First-principles data

Formula  Symmetry  Theory  Remark  Surface energy [J/m²]
(01-14)-oriented Cu3Se4 surface  P-3m1, no. 164  r2SCAN+rVV10  perhaps lowered by a distortion  0.21